| Formula | Space group | Method | C33 [GPa] | C44 [GPa] | C66 [GPa] | experiment |
|---|---|---|---|---|---|---|
| rock-salt BaSe | Fm-3m | vdW-DF3-opt2 | 94.6 | 15.1 | 15.1 | - |
| zinc-blende SZn | - | RPBE | 88.8 | 43.7 | 43.7 | C44 46.13 GPa (cubic, single crystal, 298 K, constant E) |
| BaO9Si3Ti | P-6c2, No. 188 | LAK | 226 | 62.6 | 64.8 | - |
| NdPO4 | P21/c | LAK | 202 | 54.2 | 51.9 | - |